DFT results

[r2SCAN+rVV10] NaCaRuCl6 (P-31c): net moment = 0.00 μB per atom
[r2SCAN+U] V2ZrO5 (C2/c): net moment = 0.00 μB per atom
[r²SCAN] AuFeLa4 (C2/c): net moment = 0.11 μB per atom
[r²SCAN] ErEuCe3N5 (P-1) (remark: 4f moments left out): net moment = 0.85 μB per atom
[r²SCAN] Hf2TiSi2 (P4/mbm): net moment = 0.00 μB per atom
[r2SCAN+rVV10] Te2S (Fdd2): net moment = 0.00 μB per atom
[HSE06] CdI2-type CoI2 (remark: in its own antiferromagnetic order): net moment = 0.00 μB per atom
[r2SCAN+rVV10] W4As2Se11 (P3): net moment = 0.00 μB per atom
[HSE06] GaN (P3m1): net moment = 0.00 μB per atom
[r²SCAN] Cr2Mo3V7 (I4/mmm): net moment = 0.01 μB per atom
[r²SCAN] Cr2ThGe2 (I4/mmm): net moment = 0.00 μB per atom
[r2SCAN+rVV10] PtNb8S20 (C2/m): net moment = 0.00 μB per atom
[r²SCAN] VTiCuS4 (Pmma) (remark: the magnetic order is undecided): net moment = 0.28 μB per atom
[r²SCAN] permingeatite (Cu3SbSe4): net moment = 0.00 μB per atom
[r²SCAN] Ga2Li2GeS6 (Fdd2): net moment = 0.00 μB per atom
[r²SCAN] PtCd (P4/mmm): net moment = 0.00 μB per atom